r2SCAN predicts that tetragonal Tl$_2$Pd$_5$Li (space group I4/mmm, tetragonal) has a Pd 4d orbital occupancy per atom of 9.4, a DOS-weighted average of E − E$_F$ over occupied Pd 4d states of -2.46 eV, a Tl 6s orbital occupancy per atom of 1.3, a DOS-weighted average of E − E$_F$ over occupied Tl 6s states of -7.02 eV, a Tl 6p orbital occupancy per atom of 1.9 and a DOS-weighted average of E − E$_F$ over occupied Tl 6p states of -3.29 eV. r2SCAN gives monoclinic Bi$_2$Pd$_3$Se$_2$ (space group C2/m, monoclinic) a Se 4p orbital occupancy per atom of 4.4 and a DOS-weighted average of E − E$_F$ over occupied Se 4p states of -3.60 eV. r2SCAN predicts that hexagonal Ir$_6$YGe$_4$ (space group P$\bar{6}$m2, hexagonal) has a Ge 4p orbital occupancy per atom of 2.8 and a DOS-weighted average of E − E$_F$ over occupied Ge 4p states of -4.84 eV. r2SCAN predicts that triclinic Bi$_3$O$_{10}$P$_2$ (space group P$\bar{1}$, triclinic) has a Bi 6s orbital occupancy per atom of 1.7, a DOS-weighted average of E − E$_F$ over occupied Bi 6s states of -7.84 eV, a Bi 6p orbital occupancy per atom of 1.3, a DOS-weighted average of E − E$_F$ over occupied Bi 6p states of -3.76 eV, a P 3p orbital occupancy per atom of 1.0 and a DOS-weighted average of E − E$_F$ over occupied P 3p states of -4.93 eV. r2SCAN predicts that trigonal Ga$_2$AgY$_3$ (space group P$\bar{3}$m1, trigonal) has an Y 4d orbital occupancy per atom of 2.1, a DOS-weighted average of E − E$_F$ over occupied Y 4d states of -2.09 eV, an Ag 4d orbital occupancy per atom of 9.7, a DOS-weighted average of E − E$_F$ over occupied Ag 4d states of -5.21 eV, a Ga 4s orbital occupancy per atom of 1.2 and a DOS-weighted average of E − E$_F$ over occupied Ga 4s states of -6.33 eV. r2SCAN predicts that tetragonal Ir$_4$ZrLa$_2$Ge$_3$ (space group P$\bar{4}$m2, tetragonal) has a La 5d orbital occupancy per atom of 2.1, a DOS-weighted average of E − E$_F$ over occupied La 5d states of -2.78 eV, a La 4f orbital occupancy per atom of 0.2, a DOS-weighted average of E − E$_F$ over occupied La 4f states of -2.11 eV, a Zr 4d orbital occupancy per atom of 3.0 and a DOS-weighted average of E − E$_F$ over occupied Zr 4d states of -2.85 eV. r2SCAN+U gives trigonal PuBiBaO$_6$ (space group P$\bar{3}$1c, trigonal) a Pu 6d orbital occupancy per atom of 1.6, a normalized first moment of the occupied Pu 6d projected density of states about the VBM of -3.18 eV, a Pu 5f orbital occupancy per atom of 4.7, a normalized first moment of the occupied Pu 5f projected density of states about the VBM of -1.67 eV, an O 2p orbital occupancy per atom of 4.7 and a normalized first moment of the occupied O 2p projected density of states about the VBM of -1.93 eV. r2SCAN gives orthorhombic Sc$_4$As$_3$Se (space group Cmmm, orthorhombic) a Sc 3d orbital occupancy per atom of 1.8, a DOS-weighted average of E − E$_F$ over occupied Sc 3d states of -3.18 eV, an As 4s orbital occupancy per atom of 1.6, a DOS-weighted average of E − E$_F$ over occupied As 4s states of -11.35 eV, an As 4p orbital occupancy per atom of 4.1 and a DOS-weighted average of E − E$_F$ over occupied As 4p states of -3.23 eV. r2SCAN predicts that Zn6GaAl12 (space group R-3) has an Al 3p orbital occupancy per atom of 2.4 and a DOS-weighted average of E − E$_F$ over occupied Al 3p states of -4.54 eV. r2SCAN+rVV10 gives RbHgTe (space group Imm2) a Te 5p orbital occupancy per atom of 5.1 and a DOS-weighted average of E − E$_F$ over occupied Te 5p states of -2.14 eV. r2SCAN gives orthorhombic Ir$_2$V$_3$Ti$_3$ (space group Pmm2, orthorhombic) a Ti 3d orbital occupancy per atom of 3.0, a DOS-weighted average of E − E$_F$ over occupied Ti 3d states of -1.75 eV, a V 3d orbital occupancy per atom of 3.9, a DOS-weighted average of E − E$_F$ over occupied V 3d states of -1.58 eV, an Ir 5d orbital occupancy per atom of 7.9 and a DOS-weighted average of E − E$_F$ over occupied Ir 5d states of -3.53 eV. r2SCAN predicts that monoclinic IrRb$_3$Cs$_2$O$_6$ (space group C2/m, monoclinic) has an O 2p orbital occupancy per atom of 5.0 and a DOS-weighted average of E − E$_F$ over occupied O 2p states of -2.45 eV. r2SCAN gives monoclinic Na3ScCr2S6 (space group C2/m, No. 12) a Sc 3d orbital occupancy per atom of 1.6, a Cr 3d orbital occupancy per atom of 4.6, a normalized first moment of the occupied Cr 3d projected density of states about the VBM of -1.87 eV, a S 3p orbital occupancy per atom of 4.9 and a normalized first moment of the occupied S 3p projected density of states about the VBM of -2.35 eV. r2SCAN predicts that CrCo2Ni9 (space group P4/mmm) has a Cr 3d orbital occupancy per atom of 5.2, a DOS-weighted average of E − E$_F$ over occupied Cr 3d states of -1.96 eV, a Co 3d orbital occupancy per atom of 7.7, a DOS-weighted average of E − E$_F$ over occupied Co 3d states of -3.09 eV, a Ni 3d orbital occupancy per atom of 8.8 and a DOS-weighted average of E − E$_F$ over occupied Ni 3d states of -2.41 eV. r2SCAN predicts that trigonal Ca$_2$(SO$_4$)$_2$·H$_2$O (space group P3$_1$, trigonal) has a H 1s orbital occupancy per atom of 0.3, a normalized first moment of the occupied H 1s projected density of states about the VBM of -6.14 eV, a S 3p orbital occupancy per atom of 1.2, a normalized first moment of the occupied S 3p projected density of states about the VBM of -5.91 eV, an O 2p orbital occupancy per atom of 5.0 and a normalized first moment of the occupied O 2p projected density of states about the VBM of -2.63 eV. r2SCAN predicts that monoclinic Ga$_2$Cu$_2$Ba$_3$ (space group C2/m, monoclinic) has a Ba 5p orbital occupancy per atom of 6.0, a DOS-weighted average of E − E$_F$ over occupied Ba 5p states of -13.93 eV, a Cu 3d orbital occupancy per atom of 9.8, a DOS-weighted average of E − E$_F$ over occupied Cu 3d states of -2.71 eV, a Ga 4s orbital occupancy per atom of 1.5 and a DOS-weighted average of E − E$_F$ over occupied Ga 4s states of -5.83 eV.